First-principles data

Within r²SCAN, the (102) surface of BaCaO2 (Pnma) (ending in Ba over O, Ba and O) is found to have an energy of occupied surface states above the valence band maximum of 0.15 eV, an offset of the empty surface band minimum below the bulk CBM of 0.64 eV and a direction-averaged surface stress (tensile positive) of 1.0 N/m.